| Formula | Symmetry | Method | Remark | Result |
|---|---|---|---|---|
| monoclinic KBiSSe | P2/m, no. 10 | HSE06 hybrid DFT | - | unit-cell volume 231.7 Å³; number of atoms in the cell 8; volume per atom 28.96 Å³ |
| tetragonal CoIn₂ | I4/mcm, no. 140 | r2SCAN meta-GGA | doubtful | unit-cell volume 230.7 Å³; number of formula units Z 4 |
| Zr3Ti3Sn2Si | P-62m | r²SCAN+SOC | - | unit-cell volume 178.2 Å³; number of atoms in the cell 9 |
| orthorhombic ordered Ga₀.₂₅Al₀.₇₅Sb₀.₅As₀.₅ | Pmm2, no. 25 | MN15 | - | unit-cell volume (8 atoms) 204.2 Å³ |
| Ti5Co2 | C2/c | DFT (PBEsol) | - | unit-cell volume 413.3 Å³; number of atoms in the cell 28 |
| SnIrTeSe6 | P312 | r²SCAN+rVV10 | - | unit-cell volume (9 atoms) 223.6 Å³; volume per atom 24.84 Å³ |
| rhombohedral RbKSn₂O₃ | R-3m, no. 166 | r2SCAN meta-GGA | - | unit-cell volume (hexagonal axes, 21 atoms) 469.1 Å³ |
| NiAs-type magnesium sulfide | - | MS1 | - | unit-cell volume 70.84 Å³; number of atoms in the cell 4 |
| tetragonal CaZn₂GaSi | I4mm, no. 107 | TM | - | unit-cell volume (Z = 2) 176.9 Å³ |
| monoclinic ZrW₂TaC₄ | C2/m, no. 12 | DFT (PBEsol) | - | unit-cell volume (Z = 2) 175.0 Å³ |
| orthorhombic IST | Immm, no. 71 | r²SCAN+SOC | - | unit-cell volume (Z = 2) 352.9 Å³ |
| tetragonal TiWCu₂ | P4mm, no. 99 | r2SCAN meta-GGA | - | unit-cell volume (Z = 1) 55.72 Å³; volume per atom 13.93 Å³ |